Calculated properties

ZnBr₃Cl in No. 51 by r²SCAN+rVV10 => net moment 0.00 μB/atom
LiMnCrS₄ in No. 74 by PBE => net moment 0.86 μB/atom
MoPt in No. 51 by r²SCAN+rVV10 => net moment 0.00 μB/atom
MgNiAl4S8 in R3m by r²SCAN => net moment 0.00 μB/atom